DFT results

| Formula | Space group | Case | Method | Remark | Result | measured |
|---|---|---|---|---|---|---|
| BaZnOS (barium zinc oxysulfide) | P3m1 | - | DFT (r2SCAN) | - | B/G 2.59; longitudinal sound velocity vL 4.43 km s⁻¹; transverse sound velocity 2.23 km s⁻¹; Debye-averaged speed of sound 2.51 km s⁻¹; TD 269 K; minimum lattice contribution to the thermal conductivity 0.64 W/m·K | - |
| Zr3HfC2 | P-3m1 | - | r2SCAN, under hydrostatic pressure | - | bulk modulus K under hydrostatic loading 124 GPa | - |
| orthorhombic dibarium silicate | Pnma | - | vdW-DF-cx | - | formation energy from the elements -3.15 eV/atom | formation enthalpy -2284.9 kJ/mol, or -3.383 eV/atom (298 K) |
| Bi2(SeO3)3 (bismuth(III) selenite) | P21/c | neutral vacancy on the oxygen sublattice, 4e site (0.41, 0.56, 0.34), under O-rich conditions | DFT (r2SCAN) | - | unrelaxed formation energy E_f 2.89 eV; Δμ_tot 0.0 Bohr magnetons | - |
| Np2MgRb2S6 | C2/m | - | r2SCAN+rVV10 | - | E_hull 16 meV atom⁻¹; cohesive energy Ec 4.63 eV/atom; volumetric mass density 4.56 g/cm³ | - |
| akermanite dicalcium magnesium disilicate | - | - | DFT (r2SCAN) | signs depend on the cell's orientation | electrooptic constant r41 0.06 pm/V; electrooptic constant r63 0.02 pm/V | - |
| TiNbWAl9 | Cm | neutral Al vacancy (next to 8 Al, 3 Ti and 1 W), 36-atom cell, from the pure elements | DFT (r2SCAN) | - | energy of formation 2.35 eV | - |
| WTa2B4 | Imm2 | - | DFT-PBEsol | - | total magnetic moment per atom 0.00 μB per atom | - |
| chalcopyrite copper gallium ditelluride | - | temperature: 300, mass of: Te, mass: 79.0 | Boltzmann equation in r2SCAN, with Te's mass set to 79 | - | coherence fraction κC/(κP + κC) at 300 K from r2SCAN BTE calculations with one element's mass modified 1.48 %; Γ_4ph/Γ_total of heat-carrying phonons at 300 K (r2SCAN, BTE, mass of one element changed) 11.9 %; phonon mean free path at 50% cumulative lattice thermal conductivity at 300 K (BTE, r2SCAN, one element's mass changed) 273.7 nm; BTE-calculated LTC along the a axis at 300 K using r2SCAN with one element assigned a different mass 10.12 W/m·K; κL along b at 300 K (r2SCAN, phonon BTE, modified mass for one element) 10.12 W/m·K; c-axis lattice thermal conductivity at 300 K from the Boltzmann transport equation in r2SCAN with the atomic mass of one element altered 10.37 W/m·K | - |
| crystalline Ti/amorphous Al2O3, with 7 O/nm² at the interface | - | - | DFT (r2SCAN) | a learned potential made the glass | vacuum work function of the electrode cleaved from the insulator 3.975 eV; unrelaxed work of separation 2.690 J/m² | - |
| In2Au8Mn | Immm | - | DFT (r2SCAN) | - | total magnetic moment per atom 0.41 μB per atom | - |
| Fe2TlBr8 | C2/m | - | r2SCAN+U+rVV10 | - | B/G 2.49; longitudinal sound velocity vL 1.93 km s⁻¹; transverse sound velocity 0.98 km s⁻¹; Debye-averaged speed of sound 1.10 km s⁻¹; TD 103 K; minimum lattice contribution to the thermal conductivity 0.21 W/m·K | - |
| CaZnC2O6 | R-3 | substitutional lithium impurity at the calcium site | r2SCAN with HSE06 band edges | further charges may be stable | ZPL energy for electron capture by the 0 charge state 4.71 eV; Franck-Condon shift dFC for capture of an electron by a center of charge 0 1.41 eV; mean phonon energy ħω for electron capture at q = 0 85 meV; Huang–Rhys factor S (lower bound, electron capture, q = 0) 16.6; classical barrier height Eb for radiationless electron capture at defect charge 0 1.93 eV; emission peak energy for radiative electron capture in charge state 0 3.30 eV | - |
| MoO2 (molybdenum(IV) oxide) | Fm-3m | - | DFT-PBEsol | - | total magnetic moment per atom 0.67 μB per atom | - |
| Sn3SrS4 | Pm | - | r2SCAN+rVV10 | - | B/G 1.82; longitudinal sound velocity vL 3.87 km s⁻¹; transverse sound velocity 2.18 km s⁻¹; Debye-averaged speed of sound 2.43 km s⁻¹; TD 248 K; minimum lattice contribution to the thermal conductivity 0.54 W/m·K | - |
| W4TaS9Te | R3m | - | rev-vdW-DF2 | - | D(E) averaged from about 0.4 eV below to about 0.4 eV above EF 0.163 states/eV per atom | - |
| SnIn2MgO6 | R3 | negative charge carriers (e⁻) | HSE06 with spin–orbit coupling | - | maximum S²σ/τ at 300 K 2.1 ×10¹⁰ W/(m K² s); maximum S²σ/τ at 600 K 5.8 ×10¹⁰ W/(m K² s); maximum S²σ/τ at 900 K 10 ×10¹⁰ W/(m K² s) | - |
| Zr2MnPt | P4/mmm | - | DFT (r2SCAN) | - | fractional change in magnetic moment per fractional change in volume 1.08; bulk modulus 121 GPa | - |
| W3Se2S4 | P3m1 | - | r2SCAN and r2SCAN+rVV10 | - | static relative permittivity 10.7 | - |
| Ac2NTeF | I-4m2 | - | r2SCAN+rVV10 shifted to the HSE06 gap | - | computed energy difference ΔE (absorption onset minus band gap) 0.40 eV; direct optical absorption onset E_onset at 10 μm⁻¹ 3.41 eV; α at 589 nm (direct transitions only) 0.00 per μm; ideal solar cell efficiency for a 0.5 μm thick absorber with direct absorption only 6.3 % | - |
| CdCuAg2Br6 | P1 | - | hybrid DFT (HSE06) | - | computed energy gap 1.18 eV | - |
| alpha-krypton(II) fluoride | - | - | r2SCAN+rVV10 shifted to the HSE06 gap | - | computed energy difference ΔE (absorption onset minus band gap) 0.56 eV; direct optical absorption onset E_onset at 10 μm⁻¹ 6.12 eV; α at 589 nm (direct transitions only) 0.00 per μm; ideal solar cell efficiency for a 0.5 μm thick absorber with direct absorption only 0.0 % | - |
| Pbam PbZrO3(001), distorted by relaxation, on Pm-3m NiAl(110) | - | - | r2SCAN+rVV10 | this method missed its lab check | bulk static εr of the film material along the surface normal 89.1; surface-normal component of the film material's bulk electronic dielectric tensor 5.72 | - |
| GaAl3N4 | P-43m | electrons | r2SCAN with spin–orbit coupling | - | Seebeck coefficient S at T = 300 K and doping concentration 1e+18 cm⁻³ -494 uV/K; Seebeck coefficient S at T = 300 K and doping concentration 1e+19 cm⁻³ -297 uV/K; Seebeck coefficient S at T = 300 K and doping concentration 1e+20 cm⁻³ -120 uV/K; Seebeck coefficient S at T = 300 K and doping concentration 1e+21 cm⁻³ -29 uV/K | - |